DFT results

Crystal & Symmetry & Functional & Result \\
\hline
SrLaAg$_{2}$Ge$_{2}$ & P-3m1 & MS-PBEl & conventional cell volume (Z = 1) 151.0 Å³; volume per atom 25.17 Å³ \\
ZnGeN$_{2}$ & R3m & MACE-MPA-0+D3(BJ) (machine-learned potential) & conventional cell volume (hexagonal axes, 12 atoms) 142.1 Å³ \\
Ge$_{2}$Bi$_{2}$S$_{2}$Te$_{3}$ & Cm & DFT-PBEsol & conventional cell volume 511.9 Å³; number of atoms in the cell 18; volume per atom 28.44 Å³ \\
C$_{2}$H$_{6}$Cl$_{5}$SeTa & Cmc2$_{1}$ & rVV10 & conventional cell volume 1019 Å³; number of atoms in the cell 60 \\